DFT results

Ag as a dilute alloying solute in Cu3Sn (P6_3/mmc) was studied in DFT (r2SCAN) (remark: it replaces Sn; with a chemical potential of 0.0 eV for the replaced atom), where its impurity solution energy relative to its pure element equals 0.24 eV. MgPtF6 (R-3) was studied in DFT (r2SCAN), where its stiffness matrix element C15 equals 1.8 GPa. KBiNb2O6 (I-42m) was studied in WC, where its electronic density of states near the Fermi level (within about 0.2 eV) equals 0.338 states/eV per atom. Within a hydrogen-like model (on r²SCAN+rVV10's band mass), interstitial hydrogen in RhAsTe (P2_13) (remark: a hydrogen-like estimate) is found to have a donor level below the CBM of 0.04 eV and an ionisation energy of the defect's deepest level with respect to the closer band edge of 0.04 eV. Within DFT (r2SCAN), LaMn12C6 (R-3m) is found to have a calculated band gap of 0.00 eV. Within DFT (r2SCAN), lanthanum oxysulphate (C2/c) is found to have a frequency of the highest optical mode at q = 0 neglecting LO–TO splitting of 1156 1/cm, a fraction of the full-spectrum IR intensity in the strongest line between 770 and 1250 cm⁻¹ of 14 %, a maximum IR mode intensity (770–1250 cm⁻¹) of 1042 km/mol per formula unit and an integrated infrared intensity per unit volume over the 770–1250 cm⁻¹ region of 24.70 km/mol per Å³. Within DFT (r2SCAN), a neutral missing calcium atom in Ca4RuO6 (R-3c) (Wyckoff position 6a at (0, 0, 0.25), Ca-rich limit) is found to have an unrelaxed E_form of 5.68 eV and a net magnetic moment change Δμ of 0.0 μ_B. Ag2Pb3Se4 (C2/m) was studied in r²SCAN+rVV10, where its Ag 4d electron count per atom (filled states) equals 9.8, its band center ε_4d − E_VBM of occupied Ag states equals -3.70 eV, its Pb 6s electron count per atom (filled states) equals 1.9, its band center ε_6s − E_VBM of occupied Pb states equals -7.42 eV, its Pb 6p electron count per atom (filled states) equals 1.6 and its Se 4p electron count per atom (filled states) equals 4.7. Within hybrid DFT (HSE06), HgZn3S2Se2 (Pmm2) is found to have a calculated band gap of 1.72 eV. When MoF5 (C2/m) is measured, the formation enthalpy is -1387.4 kJ/mol (monoclinic, 298 K). Within r²SCAN+rVV10, MoF5 (C2/m) is found to have a heat of formation of -2.70 eV/atom. Within DFT-PBEsol, a bromine substitutional on ruthenium in Ba2LaRuO6 (P-1) (1 in every 4 substituted) (remark: not the ground state) is found to have a calculated widest band gap in the vicinity of the Fermi level of 0.333 eV and a calculated occupied-unoccupied gap of 0.333 eV. Within r²SCAN+U, MnHf(SO4)3 (R3c) is found to have a G-modulus of 23.0 GPa, an elastic modulus of 61.9 GPa, a Poisson's ratio σ of 0.34, a ρ_calc of 3.36 g/cm³, a bulk modulus of 61.2 GPa and a universal anisotropic index of 5.5. Within PBE+D3, CuCd(SeO3)2 (P2_1/c) (remark: in its own antiferromagnetic order) is found to have a magnetization M of 0.00 Bohr magnetons per atom. TaW2Mo3 (P4/mmm) was studied in DFT (r2SCAN), where its stiffness matrix element C11 equals 495 GPa, its stiffness matrix element C12 equals 170 GPa, its stiffness matrix element C13 equals 170 GPa, its stiffness matrix element C33 equals 487 GPa, its stiffness matrix element C44 equals 110 GPa and its stiffness matrix element C66 equals 110 GPa. Within DFT (r2SCAN), Nb5Ru6Au (Immm) is found to have an electronic density of states N(E_F) with SO coupling of 0.84 per eV per atom. Within r²SCAN+rVV10, the (110) Sr3InO surface (Pm-3m) (outermost layer 2 Sr, subsurface SrInO and, on the other side, outermost layer SrInO, subsurface 2 Sr) is found to have an average surface energy of 0.90 J/m² and a half the trace of the mean surface stress tensor (tensile positive) of 0.5 N/m.